Computed values

Calculations on Zr3Ni4Bi4 [I-42m, No. 121] with r2SCAN (remark: signs depend on the cell's orientation) yield a second-order NLO tensor element d14 of -255 pm/V. Calculations on AcZrNbO6 [P2/m, No. 10] with PBE0, of the electrons alone, at long wavelengths yield a Δn of 0.167 and a refractive index n of 1.976. Calculations on amorphous 81ZrO2–19SrO (mol%) with r²SCAN+rVV10 (remark: a learned potential made the glass; this method failed its lab check; its conductivities tend to be low) yield a κAF at 600 K of 1.03 W/m-K. With r²SCAN with spin–orbit coupling, we obtain for holes in mullite-type Bi2Ga4O9 a highest power factor normalised by the relaxation time at 300 K of 20 ×10¹⁰ W/(m K² s), a highest power factor normalised by the relaxation time at 600 K of 23 ×10¹⁰ W/(m K² s) and a highest power factor normalised by the relaxation time at 900 K of 22 ×10¹⁰ W/(m K² s).